DFT results

Formula, Space group, Method, Result
La3RhIn2Al3, P-62m, r2SCAN, principal component of the electric field gradient at the indium site -17.2 ×10²¹ V/m²; indium electric field gradient (EFG) asymmetry parameter 0.00; magnitude of the In quadrupole coupling constant 322 MHz; maximum indium nuclear quadrupole resonance (NQR) frequency 53.6 MHz; principal component of the electric field gradient at the aluminum site -1.43 ×10²¹ V/m²; aluminum electric field gradient (EFG) asymmetry parameter 0.55
Pd₈Au₂Ge, C2/m, r2SCAN, principal component of the electric field gradient at the germanium site 5.88 ×10²¹ V/m²; germanium electric field gradient (EFG) asymmetry parameter 0.63; magnitude of the Ge quadrupole coupling constant 27.9 MHz; maximum germanium nuclear quadrupole resonance (NQR) frequency 4.50 MHz
Na₂BaCd₂Sn₂, R3̄m, r2SCAN, principal component of the electric field gradient at the sodium site -0.24 ×10²¹ V/m²; sodium electric field gradient (EFG) asymmetry parameter 0.00; magnitude of the Na quadrupole coupling constant 0.612 MHz; maximum sodium nuclear quadrupole resonance (NQR) frequency 0.306 MHz; principal component of the electric field gradient at the barium site 0.68 ×10²¹ V/m²; barium electric field gradient (EFG) asymmetry parameter 0.00
Co6AlGe, P4/mmm, r2SCAN, principal component of the electric field gradient at the aluminum site -0.01 ×10²¹ V/m²; principal component of the electric field gradient at the germanium site 0.38 ×10²¹ V/m²; germanium electric field gradient (EFG) asymmetry parameter 0.00; magnitude of the Ge quadrupole coupling constant 1.80 MHz; maximum germanium nuclear quadrupole resonance (NQR) frequency 0.300 MHz
B₄TeO₈, C2/c, r2SCAN, principal component of the electric field gradient at the tellurium site -45.6 ×10²¹ V/m²; tellurium electric field gradient (EFG) asymmetry parameter 0.89
Zr₆RhIn, R3̄, r2SCAN, principal component of the electric field gradient at the indium site 0.37 ×10²¹ V/m²; indium electric field gradient (EFG) asymmetry parameter 0.00; magnitude of the In quadrupole coupling constant 6.91 MHz; maximum indium nuclear quadrupole resonance (NQR) frequency 1.15 MHz
C₂H₇GdO₈S, P1̄, r2SCAN+rVV10, principal component of the electric field gradient at the gadolinium site 5.53 ×10²¹ V/m²; gadolinium electric field gradient (EFG) asymmetry parameter 0.48; magnitude of the Gd quadrupole coupling constant 170 MHz; maximum gadolinium nuclear quadrupole resonance (NQR) frequency 88.0 MHz; principal component of the electric field gradient at the sulfur site -1.02 ×10²¹ V/m²; sulfur electric field gradient (EFG) asymmetry parameter 0.91
Sc₂CoZnC, P4/mmm, r2SCAN, principal component of the electric field gradient at the scandium site -7.20 ×10²¹ V/m²; scandium electric field gradient (EFG) asymmetry parameter 0.38; magnitude of the Sc quadrupole coupling constant 38.3 MHz; maximum scandium nuclear quadrupole resonance (NQR) frequency 8.09 MHz; principal component of the electric field gradient at the cobalt site -7.01 ×10²¹ V/m²; cobalt electric field gradient (EFG) asymmetry parameter 0.00
SrPd6Si4, P-6m2, r2SCAN, principal component of the electric field gradient at the strontium site -2.56 ×10²¹ V/m²; strontium electric field gradient (EFG) asymmetry parameter 0.00; magnitude of the Sr quadrupole coupling constant 18.8 MHz; maximum strontium nuclear quadrupole resonance (NQR) frequency 3.14 MHz
Y2In3Ga2, Cmmm, r2SCAN, principal component of the electric field gradient at the yttrium site -1.80 ×10²¹ V/m²; yttrium electric field gradient (EFG) asymmetry parameter 0.10; principal component of the electric field gradient at the gallium site 5.14 ×10²¹ V/m²; gallium electric field gradient (EFG) asymmetry parameter 0.84; magnitude of the Ga quadrupole coupling constant 21.3 MHz; maximum gallium nuclear quadrupole resonance (NQR) frequency 11.8 MHz
Sc₆Sn₂B, Fm3̄m, r2SCAN, principal component of the electric field gradient at the scandium site -7.13 ×10²¹ V/m²; scandium electric field gradient (EFG) asymmetry parameter 0.00; magnitude of the Sc quadrupole coupling constant 37.9 MHz; maximum scandium nuclear quadrupole resonance (NQR) frequency 8.13 MHz; principal component of the electric field gradient at the tin site 0.00 ×10²¹ V/m²; principal component of the electric field gradient at the boron site 0.00 ×10²¹ V/m²
RbSrVSe4, P21/m, r2SCAN+rVV10, principal component of the electric field gradient at the rubidium site 1.56 ×10²¹ V/m²; rubidium electric field gradient (EFG) asymmetry parameter 0.02; magnitude of the Rb quadrupole coupling constant 5.03 MHz; maximum rubidium nuclear quadrupole resonance (NQR) frequency 2.51 MHz; principal component of the electric field gradient at the strontium site 3.75 ×10²¹ V/m²; strontium electric field gradient (EFG) asymmetry parameter 0.71
KCrHfS4, P2/m, r2SCAN, principal component of the electric field gradient at the potassium site -2.74 ×10²¹ V/m²; potassium electric field gradient (EFG) asymmetry parameter 0.32; magnitude of the K quadrupole coupling constant 4.00 MHz; maximum potassium nuclear quadrupole resonance (NQR) frequency 2.03 MHz; principal component of the electric field gradient at the chromium site 1.25 ×10²¹ V/m²; chromium electric field gradient (EFG) asymmetry parameter 0.77
ScMgAgSn, Pmmm, r2SCAN, principal component of the electric field gradient at the scandium site 1.00 ×10²¹ V/m²; scandium electric field gradient (EFG) asymmetry parameter 0.77; magnitude of the Sc quadrupole coupling constant 5.33 MHz; maximum scandium nuclear quadrupole resonance (NQR) frequency 1.07 MHz; principal component of the electric field gradient at the magnesium site -0.89 ×10²¹ V/m²; magnesium electric field gradient (EFG) asymmetry parameter 0.93
ScNiC₂, P4/nmm, r2SCAN, principal component of the electric field gradient at the scandium site -0.63 ×10²¹ V/m²; scandium electric field gradient (EFG) asymmetry parameter 0.00; magnitude of the Sc quadrupole coupling constant 3.34 MHz; maximum scandium nuclear quadrupole resonance (NQR) frequency 0.715 MHz; principal component of the electric field gradient at the nickel site 0.92 ×10²¹ V/m²; nickel electric field gradient (EFG) asymmetry parameter 0.00
Ni5Pt6Al, C2/m, r2SCAN, principal component of the electric field gradient at the aluminum site -0.82 ×10²¹ V/m²; aluminum electric field gradient (EFG) asymmetry parameter 0.01; magnitude of the Al quadrupole coupling constant 2.90 MHz; maximum aluminum nuclear quadrupole resonance (NQR) frequency 0.870 MHz
Ba₃Pa₂As₂O₅, I4/mmm, r2SCAN, principal component of the electric field gradient at the arsenic site 1.22 ×10²¹ V/m²; arsenic electric field gradient (EFG) asymmetry parameter 0.00; magnitude of the As quadrupole coupling constant 9.15 MHz; maximum arsenic nuclear quadrupole resonance (NQR) frequency 4.57 MHz
Y₂Cu₄InGe₃, P4̄m2, r2SCAN, principal component of the electric field gradient at the yttrium site 4.09 ×10²¹ V/m²; yttrium electric field gradient (EFG) asymmetry parameter 0.46; principal component of the electric field gradient at the indium site -12.7 ×10²¹ V/m²; indium electric field gradient (EFG) asymmetry parameter 0.00; magnitude of the In quadrupole coupling constant 237 MHz; maximum indium nuclear quadrupole resonance (NQR) frequency 39.4 MHz
BiCu₂Se₃, C2/m, r2SCAN+rVV10, principal component of the electric field gradient at the bismuth site 7.13 ×10²¹ V/m²; bismuth electric field gradient (EFG) asymmetry parameter 0.69; magnitude of the Bi quadrupole coupling constant 72.8 MHz; maximum bismuth nuclear quadrupole resonance (NQR) frequency 11.7 MHz
La₅InAl₄, P4/mmm, r2SCAN, principal component of the electric field gradient at the indium site -0.69 ×10²¹ V/m²; indium electric field gradient (EFG) asymmetry parameter 0.00; magnitude of the In quadrupole coupling constant 12.9 MHz; maximum indium nuclear quadrupole resonance (NQR) frequency 2.14 MHz
CuNbO₃Cl, P1̄, r2SCAN+U, principal component of the electric field gradient at the copper site 17.8 ×10²¹ V/m²; copper electric field gradient (EFG) asymmetry parameter 0.72; magnitude of the Cu quadrupole coupling constant 94.8 MHz; maximum copper nuclear quadrupole resonance (NQR) frequency 51.3 MHz; principal component of the electric field gradient at the niobium site 8.62 ×10²¹ V/m²; niobium electric field gradient (EFG) asymmetry parameter 0.43
AgHg₂AsO₄, Pbam, r2SCAN, principal component of the electric field gradient at the silver site 6.33 ×10²¹ V/m²; silver electric field gradient (EFG) asymmetry parameter 0.16; principal component of the electric field gradient at the arsenic site -3.30 ×10²¹ V/m²; arsenic electric field gradient (EFG) asymmetry parameter 0.52; magnitude of the As quadrupole coupling constant 24.8 MHz; maximum arsenic nuclear quadrupole resonance (NQR) frequency 12.9 MHz
Nb2Fe3Ge, R-3m, r2SCAN, principal component of the electric field gradient at the niobium site -3.59 ×10²¹ V/m²; niobium electric field gradient (EFG) asymmetry parameter 0.00; magnitude of the Nb quadrupole coupling constant 27.8 MHz; maximum niobium nuclear quadrupole resonance (NQR) frequency 4.63 MHz; principal component of the electric field gradient at the iron site -4.40 ×10²¹ V/m²; iron electric field gradient (EFG) asymmetry parameter 0.73
BaBOF₃, P2₁/c, r2SCAN, principal component of the electric field gradient at the barium site 7.18 ×10²¹ V/m²; barium electric field gradient (EFG) asymmetry parameter 0.29; magnitude of the Ba quadrupole coupling constant 41.0 MHz; maximum barium nuclear quadrupole resonance (NQR) frequency 20.8 MHz; principal component of the electric field gradient at the boron site -1.12 ×10²¹ V/m²; boron electric field gradient (EFG) asymmetry parameter 0.72
Ti2Zn5Si, Pbam, r2SCAN, principal component of the electric field gradient at the titanium site 0.86 ×10²¹ V/m²; titanium electric field gradient (EFG) asymmetry parameter 0.21; magnitude of the Ti quadrupole coupling constant 5.12 MHz; maximum titanium nuclear quadrupole resonance (NQR) frequency 1.09 MHz; principal component of the electric field gradient at the silicon site 6.22 ×10²¹ V/m²; silicon electric field gradient (EFG) asymmetry parameter 0.13
MnS₂, P2₁/m, r2SCAN+rVV10, principal component of the electric field gradient at the manganese site -0.55 ×10²¹ V/m²; manganese electric field gradient (EFG) asymmetry parameter 0.89; magnitude of the Mn quadrupole coupling constant 4.38 MHz; maximum manganese nuclear quadrupole resonance (NQR) frequency 1.18 MHz
Ag₂ZnF₅, Cmcm, r2SCAN, principal component of the electric field gradient at the silver site 7.12 ×10²¹ V/m²; silver electric field gradient (EFG) asymmetry parameter 0.81; principal component of the electric field gradient at the zinc site 6.59 ×10²¹ V/m²; zinc electric field gradient (EFG) asymmetry parameter 0.31; magnitude of the Zn quadrupole coupling constant 19.4 MHz; maximum zinc nuclear quadrupole resonance (NQR) frequency 5.73 MHz
Mg₆ZrBi, Amm2, r2SCAN, principal component of the electric field gradient at the zirconium site 3.06 ×10²¹ V/m²; zirconium electric field gradient (EFG) asymmetry parameter 0.25; magnitude of the Zr quadrupole coupling constant 13.0 MHz; maximum zirconium nuclear quadrupole resonance (NQR) frequency 3.86 MHz; principal component of the electric field gradient at the bismuth site 17.5 ×10²¹ V/m²; bismuth electric field gradient (EFG) asymmetry parameter 0.14
Sr2RhIr3Sb4, P-4m2, r2SCAN, principal component of the electric field gradient at the strontium site 1.41 ×10²¹ V/m²; strontium electric field gradient (EFG) asymmetry parameter 0.50; magnitude of the Sr quadrupole coupling constant 10.4 MHz; maximum strontium nuclear quadrupole resonance (NQR) frequency 1.70 MHz; rhodium electric field gradient (EFG) asymmetry parameter 0.00
Na4HgBr4, I4/m, r2SCAN+rVV10, principal component of the electric field gradient at the sodium site 0.58 ×10²¹ V/m²; sodium electric field gradient (EFG) asymmetry parameter 0.11; magnitude of the Na quadrupole coupling constant 1.46 MHz; maximum sodium nuclear quadrupole resonance (NQR) frequency 0.729 MHz; principal component of the electric field gradient at the bromine site -1.12 ×10²¹ V/m²; bromine electric field gradient (EFG) asymmetry parameter 0.40
CdGa₂Cl₈, C2/m, r2SCAN+rVV10, principal component of the electric field gradient at the cadmium site -3.23 ×10²¹ V/m²; cadmium electric field gradient (EFG) asymmetry parameter 0.13; principal component of the electric field gradient at the gallium site -4.98 ×10²¹ V/m²; gallium electric field gradient (EFG) asymmetry parameter 0.42; magnitude of the Ga quadrupole coupling constant 20.6 MHz; maximum gallium nuclear quadrupole resonance (NQR) frequency 10.6 MHz
NaMgAlCl₆, P3̄1c, r2SCAN, principal component of the electric field gradient at the sodium site -0.22 ×10²¹ V/m²; sodium electric field gradient (EFG) asymmetry parameter 0.00; magnitude of the Na quadrupole coupling constant 0.558 MHz; maximum sodium nuclear quadrupole resonance (NQR) frequency 0.279 MHz; principal component of the electric field gradient at the magnesium site 0.26 ×10²¹ V/m²; magnesium electric field gradient (EFG) asymmetry parameter 0.00